Simulation summary

With r²SCAN, we obtain for SrRhGe2 (Cmcm, No. 63) a unit-cell volume of 338.1 Å³ and a number of formula units Z of 4.